{"formula": "hexagonal Zr5Al3N", "sg": "P63/mcm, no. 193", "xc": "r2SCAN", "unit cell volume (Z = 2) [Å³]": 330.7}
{"formula": "NaPCO", "sg": "R3m", "xc": "SevenNet-0 (machine-learned potential)", "unit cell volume (hexagonal axes) [Å³]": 271.8, "number of atoms in the cell": 12}